formula	space group	functional	states at the Fermi level [per eV per atom]
Cr6CN3	R3	r2SCAN	0.42
GdSb	Fm-3m	r²SCAN+rVV10	0.12
Ni9Al2Sn	P4/mmm	r2SCAN	0.59
ScHf3Zn8	P3m1	r2SCAN	0.62
MoPt12Ga3	P4/mmm	r2SCAN	0.53
Ca5AgSn4	P4/mmm	r2SCAN	0.35
Ag3InGa2	Pmmn	r2SCAN	0.31
Sr6PdAu3	P2_1/m	r2SCAN	0.67
Ca2Ag4Ga3Sn	P-4m2	r2SCAN	0.43
Ti2TaNb	F-43m	r2SCAN	1.21
Sr2Ni3IrSn4	P-4m2	r2SCAN	0.46
MnCu3Au3	P6_3/m	r2SCAN	0.31